Computed values

r2SCAN+rVV10 with HSE06 band edges gives neodymium phosphate (011) (P2₁/c)/SrCu₂O₂(101) (I4₁/amd) (remark: 4f levels left out) a VBO (NdPO₄ relative to SrCu₂O₂) of -3.80 eV and a CBO (NdPO₄ relative to SrCu₂O₂) of 0.620 eV.
DFT-r2SCAN predicts that triclinic TlGeTaS₅ (P1̄, #2) has a distance between the nearest germanium and sulfur atoms of 2.19 Å, a distance between the nearest tantalum and sulfur atoms of 2.31 Å and a distance between the nearest thallium and sulfur atoms of 3.15 Å.
r2SCAN+U predicts that Li5VO4F (Cc) has an E above hull of 57 meV/atom and a ρ of 2.60 g/cc.
DFT (LDA) gives orthorhombic Ti-Nb-Al compound TiNbAl₆ (Cmmm, #65) a D(E) averaged from about 0.2 eV below to about 0.2 eV above EF of 0.316 states/eV per atom.